When zirconium tin carbide MAX phase is calculated with r2SCAN, the maximum ρλ over the transport axes is 26.6 ×10⁻¹⁶ Ω m². When rhombohedral LaGaO3 (R-3c) is calculated with LDA, the ΔE_f is -3.04 eV atom⁻¹. When the point defect V_{Pt} in pyrite-type platinum diphosphide is calculated with r2SCAN with HSE06 band edges (remark: further charges may be stable), the (2-/3-) defect level above the top of the valence band is 1.09 eV, the (2-/3-) defect level below the bottom of the conduction band is 0.59 eV, the (3-/4-) defect level above the top of the valence band is 1.36 eV and the (3-/4-) defect level below the bottom of the conduction band is 0.32 eV. When Ba4In2O7 (Cmcm) is calculated with HSE06, the calculated energy gap is 2.89 eV. We ran r2SCAN on CoNi4Zn2Si8 (I-4m2) and found that its B_0 is 165 GPa. When KTl3V2Cl9 (C2/m) is calculated with r2SCAN+U+rVV10, the V-projected spin moment magnitude from a calculation with spin-orbit coupling is 2.08 μ_B. When La2BiRhO6 (P21/c) is calculated with r2SCAN shifted to the HSE06 gap + SOC, the refractive index at 589 nm nearly normal to the ab plane is 2.65, the refractive index at 589 nm in a direction 8° from the a axis is 2.74 and the refractive index at 589 nm for light polarized along b is 2.79. We ran r2SCAN on CuPd3O6 (Cmmm) and found that its nearest-neighbour bond length d(Pd–O) is 1.94 Å and its nearest-neighbour bond length d(Cu–O) is 2.09 Å. When Ba2Mg3Zn4 (Cmce) is calculated with r2SCAN, the real part ε_1 of the complex permittivity for 633 nm light is -12 and the ε″(633 nm) is 13. We ran r2SCAN+rVV10 on C5H12CuN2O4 (P-1) and found that its second-order elastic constant C44 is 10.3 GPa, its second-order elastic constant C55 is 10.9 GPa, its second-order elastic constant C66 is 7.4 GPa, its second-order elastic constant C14 is -1.7 GPa, its second-order elastic constant C15 is -1.3 GPa and its second-order elastic constant C16 is 0.5 GPa. We ran r2SCAN on NaPuF5 (P-1) and found that its ΔE_f is -3.63 eV atom⁻¹. We ran HSE06 on IrSnTe (P21/c) and found that its calculated energy gap is 0.94 eV.